Computed values

| Formula | Symmetry | Theory | Result |
|---|---|---|---|
| CeYCo<sub>6</sub>B<sub>4</sub> | P6/mmm, No. 191 | MACE-MPA-0 (machine-learned potential) | cell volume (12 atoms) 131.3 Å³ |
| TaNbMo<sub>2</sub>C<sub>2</sub> | P3m1, No. 156 | PBEsol | cell volume 77.78 Å³; number of formula units Z 1; volume per atom 12.96 Å³ |
| SiO2 | R-3 | r2SCAN | cell volume (hexagonal axes, 54 atoms) 965.0 Å³ |
| germanium monosulfide (GeS) | Pm, No. 6 | r2SCAN+rVV10 | cell volume (Z = 6) 251.2 Å³ |